According to phonons alone in r2SCAN, at 300 K, C4 Sc1 Zr3 (Pm-3m, No. 221) has a mean free path of conduction electrons at room temperature with the r2SCAN meta-GGA of 16.9 nm.

According to phonons alone in r2SCAN, at 300 K, Cu1 Sr1 Zn2 (R-3m, No. 166) has a mean free path of conduction electrons at room temperature with the r2SCAN meta-GGA of 6.8 nm.